Computed values

* ordered In0.25Al0.75P (#186): evGW0 calculated energy gap 2.68 eV
* ScVO2Cl2 (Pmm2): HSE06+D3(BJ) calculated energy gap 2.49 eV
* SnCrNaSe4 (#6): HSE06 calculated energy gap 0.99 eV
* Pd4Pt5Cu (P4/mmm): r²SCAN calculated energy gap 0.00 eV